First-principles data

DFT (r2SCAN) predicts that SrIr₂B₂ in No. 70 has a cell volume (40 atoms) of 611.6 Å³ and a volume per atom of 15.29 Å³.
DFT (r2SCAN) gives LaCu2Ga in R-3m a unit-cell volume (hexagonal axes) of 233.9 Å³ and a number of formula units Z of 3.
DFT (r2SCAN) gives Pd₅In in No. 12 a unit cell volume of 187.2 Å³, a number of atoms in the cell of 12 and a volume per atom of 15.60 Å³.
DFT (r2SCAN) gives MnZrO₃ in No. 161 a volume of the unit cell (hexagonal axes, Z = 6) of 363.3 Å³ and a volume per atom of 12.11 Å³.
SOGGA gives Ag₃Cu in No. 25 a unit cell volume (Z = 1) of 60.99 Å³ and a volume per atom of 15.25 Å³.
DFT (r2SCAN) predicts that Gd12Co6Pb in Im-3 has a unit cell volume (38 atoms) of 949.6 Å³.
DFT (r2SCAN) gives HoAcO3 in Pnma a volume of the unit cell (Z = 4) of 315.8 Å³ and a volume per atom of 15.79 Å³.
r2SCAN+U predicts that Mg3FeAl12Si4O24(BO3)4 in Pm has a unit cell volume of 655.8 Å³ and a number of atoms in the cell of 60.
MACE-MPA-0 (machine-learned potential) predicts that TaCoNi₂Al₄ in No. 123 has a unit-cell volume (Z = 1) of 105.7 Å³.
DFT (r2SCAN) predicts that ZrNb2CN2 in P3m1 has a cell volume of 68.30 Å³, a number of atoms in the cell of 6 and a volume per atom of 11.38 Å³.
DFT (r2SCAN) gives MoNi6Si in Cmmm a conventional cell volume (16 atoms) of 176.0 Å³.
DFT (r2SCAN) predicts that magnesium scandium sulfide in No. 227 has a unit cell volume (Z = 8) of 1212 Å³.